DFT results

Rb2W3Mo3S6 (P-6) was studied in r2SCAN+rVV10, where its bulk modulus B equals 43 GPa.

YRhBi (No. 216) was studied in r2SCAN, where its theoretical density equals 9.13 g/cm^3, its decomposition energy (negative if stable) equals 9 meV/atom, its cohesive energy Ec equals 4.79 eV/atom and its DOS at EF equals 0.95 per eV per atom.